Computed values

InGaSb2 (I-42d), gap: own, wavelength: 365, period: 100, width: 30, height: 150 by Meep, on r2SCAN+rVV10 -> wire-grid polarizer extinction ratio at 365 nm 57.5 dB, wire-grid polarizer transmittance at 365 nm 58 %
iron titanium oxide Fe$_{11}$Ti$_5$O$_{24}$ (P1, #1) by Meep, on r2SCAN+U with the gap of HSE06 -> wire-grid polarizer extinction ratio at 365 nm 6.9 dB, wire-grid polarizer transmittance at 365 nm 84 %